Simulation summary

* Bi2YO4Cl (#123), T = 300 K: r2SCAN meta-GGA lattice thermal conductivity 7.5 W m⁻¹ K⁻¹, k_L (no isotope scattering) 7.5 W m⁻¹ K⁻¹, phonon thermal conductivity for a grain size of 100 nm 5.5 W m⁻¹ K⁻¹, lattice thermal diffusivity α_L 3.5 mm²/s, constant-volume volumetric heat capacity ρc_v 2.11 MJ/(m³ K), anharmonic phonon line width in % of frequency (heat-capacity-weighted average) 2.7
* Mn2GeS4 (#62), T = 600 K: r2SCAN meta-GGA lattice thermal conductivity 1.3 W m⁻¹ K⁻¹, k_L (no isotope scattering) 1.3 W m⁻¹ K⁻¹, phonon thermal conductivity for a grain size of 100 nm 1.1 W m⁻¹ K⁻¹, lattice thermal diffusivity α_L 0.66 mm²/s, constant-volume volumetric heat capacity ρc_v 1.99 MJ/(m³ K), anharmonic phonon line width in % of frequency (heat-capacity-weighted average) 6.9
* Ti2In2O7 (#12), T = 300 K: r2SCAN meta-GGA lattice thermal conductivity along the a axis 6.5 W m⁻¹ K⁻¹, κ_ph ∥ b 5.9 W m⁻¹ K⁻¹, lattice thermal conductivity κ_l in the c direction 6.2 W m⁻¹ K⁻¹
* CaCu2O3 (Pmmn), at 600 K: r2SCAN meta-GGA lattice thermal conductivity along the a axis 5.0 W m⁻¹ K⁻¹, κ_ph ∥ b 4.8 W m⁻¹ K⁻¹, lattice thermal conductivity κ_l in the c direction 1.8 W m⁻¹ K⁻¹
* Fe3Ba2O8 (#2), T = 600 K: r2SCAN+U lattice thermal conductivity along the a axis 2.0 W m⁻¹ K⁻¹, κ_ph ∥ b 2.1 W m⁻¹ K⁻¹, lattice thermal conductivity κ_l in the c direction 1.5 W m⁻¹ K⁻¹
* In2MnSe2S2 (#5), T = 300 K: r2SCAN+rVV10 lattice thermal conductivity along the a axis 4.3 W m⁻¹ K⁻¹, κ_ph ∥ b 5.2 W m⁻¹ K⁻¹, lattice thermal conductivity κ_l in the c direction 4.4 W m⁻¹ K⁻¹
* IrBiAc2O8 (#2), T = 600 K: r2SCAN meta-GGA lattice thermal conductivity 3.1 W m⁻¹ K⁻¹, k_L (no isotope scattering) 3.1 W m⁻¹ K⁻¹, phonon thermal conductivity for a grain size of 100 nm 2.4 W m⁻¹ K⁻¹, lattice thermal diffusivity α_L 1.3 mm²/s, constant-volume volumetric heat capacity ρc_v 2.39 MJ/(m³ K), anharmonic phonon line width in % of frequency (heat-capacity-weighted average) 3.4
* Al2GeS (#122), T = 300 K: r2SCAN meta-GGA lattice thermal conductivity along the a axis 16 W m⁻¹ K⁻¹, κ_ph ∥ b 16 W m⁻¹ K⁻¹, lattice thermal conductivity κ_l in the c direction 17 W m⁻¹ K⁻¹
* TiMn3O8 (#186), T = 600 K: r2SCAN+U lattice thermal conductivity 9.3 W m⁻¹ K⁻¹, k_L (no isotope scattering) 9.3 W m⁻¹ K⁻¹, phonon thermal conductivity for a grain size of 100 nm 5.9 W m⁻¹ K⁻¹, lattice thermal diffusivity α_L 2.6 mm²/s, constant-volume volumetric heat capacity ρc_v 3.60 MJ/(m³ K), anharmonic phonon line width in % of frequency (heat-capacity-weighted average) 1.9
* Nb2Co2GaBi (I-42d), at 300 K: r2SCAN meta-GGA lattice thermal conductivity along the a axis 14 W m⁻¹ K⁻¹, κ_ph ∥ b 14 W m⁻¹ K⁻¹, lattice thermal conductivity κ_l in the c direction 9.8 W m⁻¹ K⁻¹
* YAlCO (P63mc), at 600 K: r2SCAN meta-GGA lattice thermal conductivity 8.9 W m⁻¹ K⁻¹, k_L (no isotope scattering) 8.9 W m⁻¹ K⁻¹, phonon thermal conductivity for a grain size of 100 nm 5.9 W m⁻¹ K⁻¹, lattice thermal diffusivity α_L 3.1 mm²/s, constant-volume volumetric heat capacity ρc_v 2.86 MJ/(m³ K), anharmonic phonon line width in % of frequency (heat-capacity-weighted average) 3.0
* WTeO6 (R-3), at 600 K: r2SCAN meta-GGA lattice thermal conductivity 13 W m⁻¹ K⁻¹, k_L (no isotope scattering) 13 W m⁻¹ K⁻¹, phonon thermal conductivity for a grain size of 100 nm 9.8 W m⁻¹ K⁻¹, lattice thermal diffusivity α_L 4.2 mm²/s, constant-volume volumetric heat capacity ρc_v 3.09 MJ/(m³ K), anharmonic phonon line width in % of frequency (heat-capacity-weighted average) 2.9
* Ca2B2O5 (dicalcium diborate) (#19), T = 600 K: r2SCAN meta-GGA lattice thermal conductivity 2.0 W m⁻¹ K⁻¹, k_L (no isotope scattering) 2.0 W m⁻¹ K⁻¹, phonon thermal conductivity for a grain size of 100 nm 1.8 W m⁻¹ K⁻¹, lattice thermal diffusivity α_L 0.67 mm²/s, constant-volume volumetric heat capacity ρc_v 2.92 MJ/(m³ K), anharmonic phonon line width in % of frequency (heat-capacity-weighted average) 5.0
* NiGa2S4 (nickel thiogallate) (#164), T = 600 K: r2SCAN+rVV10 lattice thermal conductivity along the a axis 12 W m⁻¹ K⁻¹, κ_ph ∥ b 12 W m⁻¹ K⁻¹, lattice thermal conductivity κ_l in the c direction 1.4 W m⁻¹ K⁻¹
* AgInW2O8 (silver indium tungsten oxide) (#13), T = 600 K: r2SCAN meta-GGA lattice thermal conductivity along the a axis 1.0 W m⁻¹ K⁻¹, κ_ph ∥ b 1.2 W m⁻¹ K⁻¹, lattice thermal conductivity κ_l in the c direction 2.0 W m⁻¹ K⁻¹
* VCr2Ga (Ama2), at 300 K: r2SCAN meta-GGA (remark: metallic, and in good metals electrons carry most of the heat; the lattice part leaves out scattering by electrons, so may be too high) lattice thermal conductivity along the a axis 19 W m⁻¹ K⁻¹, κ_ph ∥ b 16 W m⁻¹ K⁻¹, lattice thermal conductivity κ_l in the c direction 16 W m⁻¹ K⁻¹
* Ni3Se4O10Cl2 (C2/m), at 300 K: r2SCAN+U κ_ph ∥ b 1.5 W m⁻¹ K⁻¹, lattice thermal conductivity κ_l in the c direction 1.3 W m⁻¹ K⁻¹
* Zn2GaPN4 (I-4), at 600 K: r2SCAN meta-GGA lattice thermal conductivity along the a axis 18 W m⁻¹ K⁻¹, κ_ph ∥ b 18 W m⁻¹ K⁻¹, lattice thermal conductivity κ_l in the c direction 19 W m⁻¹ K⁻¹
* Gd2OS2 (#14), T = 300 K: r2SCAN meta-GGA lattice thermal conductivity along the a axis 3.2 W m⁻¹ K⁻¹, κ_ph ∥ b 4.1 W m⁻¹ K⁻¹, lattice thermal conductivity κ_l in the c direction 3.5 W m⁻¹ K⁻¹
* TaCuRb2Se4 (#70), T = 300 K: r2SCAN+rVV10 lattice thermal conductivity along the a axis 1.3 W m⁻¹ K⁻¹, κ_ph ∥ b 0.57 W m⁻¹ K⁻¹, lattice thermal conductivity κ_l in the c direction 0.36 W m⁻¹ K⁻¹
* BiFeO4 (I41md), at 600 K: r2SCAN+U lattice thermal conductivity along the a axis 4.9 W m⁻¹ K⁻¹, κ_ph ∥ b 4.9 W m⁻¹ K⁻¹, lattice thermal conductivity κ_l in the c direction 5.8 W m⁻¹ K⁻¹
* Hf2MnTl2Se6 (#12), T = 300 K: r2SCAN+rVV10 lattice thermal conductivity along the a axis 0.93 W m⁻¹ K⁻¹, κ_ph ∥ b 0.75 W m⁻¹ K⁻¹, lattice thermal conductivity κ_l in the c direction 0.64 W m⁻¹ K⁻¹
* PtMnNi2O8 (#10), T = 600 K: r2SCAN+U (remark: metallic, and in good metals electrons carry most of the heat; the lattice part leaves out scattering by electrons, so may be too high) lattice thermal conductivity along the a axis 6.2 W m⁻¹ K⁻¹, κ_ph ∥ b 9.9 W m⁻¹ K⁻¹, lattice thermal conductivity κ_l in the c direction 7.2 W m⁻¹ K⁻¹
* NaGeNbO5 (#14), T = 300 K: r2SCAN meta-GGA lattice thermal conductivity along the a axis 1.9 W m⁻¹ K⁻¹, κ_ph ∥ b 2.1 W m⁻¹ K⁻¹, lattice thermal conductivity κ_l in the c direction 2.3 W m⁻¹ K⁻¹